Simulation summary

DFT-r2SCAN run on RbZn3F9 (P6/mmm) finished: wavelength (dip in reflectance) = 620 nm, reflectance (dip in reflectance) = 25 %
DFT-r2SCAN run on tetragonal GaAgLa2 (P4/mmm) finished: wavelength (dip in reflectance) = 480 nm, reflectance (dip in reflectance) = 52 %
DFT-r2SCAN run on ScPdSn (P-62m) finished: wavelength (dip in reflectance) = 620 nm, reflectance (dip in reflectance) = 50 %
DFT-r2SCAN run on tetragonal Ga6AgY (P4/mmm) finished: wavelength (dip in reflectance) = 620 nm, reflectance (dip in reflectance) = 62 %